Calculated properties

With r2SCAN+rVV10, we obtain for MnAsS4 (space group C2/m, monoclinic) (remark: metallic, and in good metals electrons carry most of the heat) a bulk over shear modulus of 1.54, a longitudinal sound speed of 4.54 km/s, a transverse sound speed of 2.68 km/s, a mean sound speed of 2.97 km/s, a Debye temperature of 330 K and a minimum lattice thermal conductivity of 0.77 W/(m K).

Calculations on Ba2Cu(PO4)2 (space group C2/m, monoclinic) with r2SCAN meta-GGA yield a bulk over shear modulus of 2.51, a longitudinal sound speed of 4.96 km/s, a transverse sound speed of 2.53 km/s, a mean sound speed of 2.83 km/s, a Debye temperature of 335 K and a minimum lattice thermal conductivity of 0.88 W/(m K).

With r2SCAN meta-GGA, we obtain for CrSn3(PO4)6 (space group R3, rhombohedral) a bulk over shear modulus of 1.62, a longitudinal sound speed of 5.57 km/s, a transverse sound speed of 3.24 km/s, a mean sound speed of 3.60 km/s, a Debye temperature of 452 K and a minimum lattice thermal conductivity of 1.2 W/(m K).

Calculations on TaRuPd2 (space group P4/mmm, tetragonal) with r2SCAN meta-GGA (remark: metallic, and in good metals electrons carry most of the heat) yield a bulk over shear modulus of 2.08, a longitudinal sound speed of 5.49 km/s, a transverse sound speed of 2.97 km/s, a mean sound speed of 3.32 km/s, a Debye temperature of 401 K and a minimum lattice thermal conductivity of 1.1 W/(m K).

With r2SCAN meta-GGA, we obtain for Sr2Zn3Si (space group Fmmm) (remark: metallic, and in good metals electrons carry most of the heat) a bulk over shear modulus of 1.54, a longitudinal sound speed of 4.32 km/s, a transverse sound speed of 2.55 km/s, a mean sound speed of 2.83 km/s, a Debye temperature of 290 K and a minimum lattice thermal conductivity of 0.62 W/(m K).

With r2SCAN+rVV10, we obtain for vacancy-ordered double perovskite cesium hexaiodohafnate a bulk over shear modulus of 1.80, a longitudinal sound speed of 2.17 km/s, a transverse sound speed of 1.22 km/s, a mean sound speed of 1.36 km/s, a Debye temperature of 116 K and a minimum lattice thermal conductivity of 0.21 W/(m K).

Calculations on MnPt3Zn2 (space group P4/mmm, tetragonal) with r2SCAN meta-GGA (remark: metallic, and in good metals electrons carry most of the heat) yield a bulk over shear modulus of 2.59, a longitudinal sound speed of 4.41 km/s, a transverse sound speed of 2.23 km/s, a mean sound speed of 2.50 km/s, a Debye temperature of 306 K and a minimum lattice thermal conductivity of 0.84 W/(m K).

With r2SCAN+rVV10, we obtain for TaSeS (space group R3m) (remark: metallic, and in good metals electrons carry most of the heat) a bulk over shear modulus of 1.69, a longitudinal sound speed of 3.41 km/s, a transverse sound speed of 1.97 km/s, a mean sound speed of 2.18 km/s, a Debye temperature of 235 K and a minimum lattice thermal conductivity of 0.54 W/(m K).

Calculations on LaZn2Al4 (space group Cmmm, orthorhombic) with r2SCAN meta-GGA (remark: metallic, and in good metals electrons carry most of the heat) yield a bulk over shear modulus of 2.00, a longitudinal sound speed of 5.30 km/s, a transverse sound speed of 2.90 km/s, a mean sound speed of 3.24 km/s, a Debye temperature of 363 K and a minimum lattice thermal conductivity of 0.88 W/(m K).

With r2SCAN meta-GGA, we obtain for filled skutterudite EuRu4P12 (remark: metallic, and in good metals electrons carry most of the heat) a bulk over shear modulus of 1.61, a longitudinal sound speed of 7.28 km/s, a transverse sound speed of 4.24 km/s, a mean sound speed of 4.70 km/s, a Debye temperature of 562 K and a minimum lattice thermal conductivity of 1.4 W/(m K).

Calculations on dipotassium sodium citrate (C6H5K2NaO7) (space group P-1, triclinic) with r2SCAN+rVV10 yield a bulk over shear modulus of 2.16, a longitudinal sound speed of 4.84 km/s, a transverse sound speed of 2.59 km/s, a mean sound speed of 2.89 km/s, a Debye temperature of 390 K and a minimum lattice thermal conductivity of 1.1 W/(m K).

Calculations on SrPt3O6 (space group Cmmm, orthorhombic) with r2SCAN meta-GGA yield a bulk over shear modulus of 3.09, a longitudinal sound speed of 5.28 km/s, a transverse sound speed of 2.51 km/s, a mean sound speed of 2.83 km/s, a Debye temperature of 364 K and a minimum lattice thermal conductivity of 1.1 W/(m K).

With r2SCAN meta-GGA, we obtain for LaFe4Si (space group Cmmm, orthorhombic) (remark: metallic, and in good metals electrons carry most of the heat) a bulk over shear modulus of 1.78, a longitudinal sound speed of 5.28 km/s, a transverse sound speed of 2.99 km/s, a mean sound speed of 3.33 km/s, a Debye temperature of 397 K and a minimum lattice thermal conductivity of 1.0 W/(m K).

With r2SCAN+U, we obtain for LiMo3O4(PO4)3 (space group P-1, triclinic) a bulk over shear modulus of 1.76, a longitudinal sound speed of 5.29 km/s, a transverse sound speed of 3.01 km/s, a mean sound speed of 3.34 km/s, a Debye temperature of 425 K and a minimum lattice thermal conductivity of 1.1 W/(m K).

Calculations on MoCoNi6 (space group Amm2, orthorhombic) with r2SCAN meta-GGA (remark: metallic, and in good metals electrons carry most of the heat) yield a bulk over shear modulus of 2.35, a longitudinal sound speed of 6.14 km/s, a transverse sound speed of 3.20 km/s, a mean sound speed of 3.58 km/s, a Debye temperature of 478 K and a minimum lattice thermal conductivity of 1.4 W/(m K).

With r2SCAN meta-GGA, we obtain for YRhAg2 (space group I4/mmm, tetragonal) (remark: metallic, and in good metals electrons carry most of the heat) a bulk over shear modulus of 2.70, a longitudinal sound speed of 4.26 km/s, a transverse sound speed of 2.12 km/s, a mean sound speed of 2.38 km/s, a Debye temperature of 269 K and a minimum lattice thermal conductivity of 0.68 W/(m K).

With r2SCAN+rVV10, we obtain for SrLaCuTe2Se (space group Cmcm, orthorhombic) a bulk over shear modulus of 1.84, a longitudinal sound speed of 3.66 km/s, a transverse sound speed of 2.05 km/s, a mean sound speed of 2.29 km/s, a Debye temperature of 221 K and a minimum lattice thermal conductivity of 0.46 W/(m K).

With r2SCAN meta-GGA, we obtain for CuPS3 (space group P4_2/mnm, tetragonal) a bulk over shear modulus of 2.02, a longitudinal sound speed of 4.18 km/s, a transverse sound speed of 2.28 km/s, a mean sound speed of 2.55 km/s, a Debye temperature of 274 K and a minimum lattice thermal conductivity of 0.64 W/(m K).

Calculations on Sr2Au4InGa3 (space group P-4m2, tetragonal) with r2SCAN meta-GGA (remark: metallic, and in good metals electrons carry most of the heat) yield a bulk over shear modulus of 3.05, a longitudinal sound speed of 3.34 km/s, a transverse sound speed of 1.60 km/s, a mean sound speed of 1.79 km/s, a Debye temperature of 190 K and a minimum lattice thermal conductivity of 0.46 W/(m K).

With r2SCAN+rVV10, we obtain for Sc2TeS2 (space group Immm, orthorhombic) a bulk over shear modulus of 1.66, a longitudinal sound speed of 5.21 km/s, a transverse sound speed of 3.01 km/s, a mean sound speed of 3.34 km/s, a Debye temperature of 341 K and a minimum lattice thermal conductivity of 0.73 W/(m K).

Calculations on Y4As2PS (space group P2/m, monoclinic) with r2SCAN meta-GGA (remark: metallic, and in good metals electrons carry most of the heat) yield a bulk over shear modulus of 1.43, a longitudinal sound speed of 5.79 km/s, a transverse sound speed of 3.48 km/s, a mean sound speed of 3.85 km/s, a Debye temperature of 401 K and a minimum lattice thermal conductivity of 0.87 W/(m K).

With r2SCAN meta-GGA, we obtain for Zr6AuSn2 (space group P-62m, hexagonal) (remark: metallic, and in good metals electrons carry most of the heat) a bulk over shear modulus of 2.13, a longitudinal sound speed of 4.85 km/s, a transverse sound speed of 2.61 km/s, a mean sound speed of 2.91 km/s, a Debye temperature of 307 K and a minimum lattice thermal conductivity of 0.70 W/(m K).

Calculations on Sr2Pd4AlGe3 (space group P-4m2) with r2SCAN meta-GGA (remark: metallic, and in good metals electrons carry most of the heat) yield a bulk over shear modulus of 2.87, a longitudinal sound speed of 4.35 km/s, a transverse sound speed of 2.12 km/s, a mean sound speed of 2.39 km/s, a Debye temperature of 263 K and a minimum lattice thermal conductivity of 0.66 W/(m K).

With r2SCAN meta-GGA, we obtain for Rb2ThF6 (space group P-62m, hexagonal) a bulk over shear modulus of 2.32, a longitudinal sound speed of 3.68 km/s, a transverse sound speed of 1.93 km/s, a mean sound speed of 2.16 km/s, a Debye temperature of 248 K and a minimum lattice thermal conductivity of 0.63 W/(m K).